Calculated properties

Crystal  Space group  Case  Method  Remark  Only stable charge [e]
rhombohedral LaAlO3  R-3c  Hf on Al's site next to Si on Al's site  HSE  shallow levels aren't counted  2
monoclinic gallium oxide  -  Zr_Ga–Zr_Ga center  HSE  shallow levels aren't counted  2
zinc-blende ZnS  F-43m  Na_Zn  HSE  shallow levels aren't counted  -1
rutile GeO2  P42/mnm  Sb on Ge's site next to interstitial H  HSE  shallow levels aren't counted  2
2H-tungsten diselenide  -  Nb_W–H_i center  HSE  shallow levels aren't counted  0
CuAu-type GaInAs2  -  Zn_Ga–Zn_Ga center, modeled as an ordered alloy  HSE  shallow levels aren't counted  -2